formula, space group, case, theory, remark, result
Bi2Se2S, "Pnma, orthorhombic", -, hybrid DFT (HSE06), -, computed energy band gap 1.5 eV
YCuOSe, P4/nmm, -, r2SCAN + spin-orbit coupling, -, "σ/τ (undoped, 900 K) 0.00015 ×10¹⁸ per Ω m s"
Pt2GaSn, P21/m, -, DFT (r2SCAN), -, C11 211 GPa; C12 107 GPa; C13 123 GPa; C22 340 GPa; C23 81.8 GPa; C33 175 GPa
Pt8ZnB2, "C2/m, monoclinic", -, DFT (r2SCAN), -, ⟨V_Bader⟩(Pt) 16.5 Å³; ⟨V_Bader⟩(Zn) 10.2 Å³; ⟨V_Bader⟩(B) 5.3 Å³
AgCuS, Cmcm, holes, r2SCAN + spin-orbit coupling, "The undoped crystal's own electrons and holes change the coefficient by 10 μV/K or more up to 10¹⁹ per cm³ at 600 K and up to 10²⁰ at 900 K, and the second set's often at heavier doping and lower temperature too. Those values, of which some even have their sign reversed, hang on the gap, and on giving electrons and holes the same relaxation time. r2SCAN usually makes a gap too narrow. HSE06 gives these bands a gap of 1.03 eV", thermoelectric power at 900 K and a carrier density of 1e+20 cm⁻³ 237 μV K⁻¹; thermoelectric power at 900 K and a carrier density of 1e+21 cm⁻³ 120 μV K⁻¹
Ba2Pd4Ge3Sb, "P-4m2, tetragonal", Mössbauer hyperfine parameters of 121Sb, DFT (r2SCAN), -, isomer shift (IS) at the Sb site relative to InSb 0.17 mm/s; eQV_zz(Sb) 9.39 mm/s; main component V_zz of the EFG tensor at Sb -21.4 ×10²¹ V/m²; antimony electric field gradient (EFG) asymmetry parameter 0.00
6H-zinc selenide, -, -, r2SCAN + spin-orbit coupling, -, "relaxation-time-normalized electrical conductivity of the undoped crystal parallel to the a axis at 900 K 7.7e-05 ×10¹⁸ per Ω m s; σ_c/τ (undoped, 900 K) 8e-05 ×10¹⁸ per Ω m s"
Hf4TiC5 (001), "I4/m, tetragonal", "top layer Hf4TiC5, then Hf4TiC5", DFT (r2SCAN), -, outward relaxation of surface Hf atoms relative to the slab center -0.06 Å; outward relaxation of surface Ti atoms relative to the slab center -0.18 Å; outward relaxation of surface C atoms relative to the slab center -0.01 Å
Sr2C12HF, "P-6m2, hexagonal", -, DFT (r2SCAN), -, mean atomic volume 11 A^3/atom
farringtonite-type cobalt phosphate, -, -, r2SCAN+U, -, specific heat c_v at 298 K 0.597 J g⁻¹ K⁻¹
CsPbSb, "P63mc, hexagonal", -, DFT-PBEsol, doubtful, static k value 15
BaCa4Te3Se2, "Cm, monoclinic", -, hybrid DFT (HSE06), -, mean atomic volume 32 A^3/atom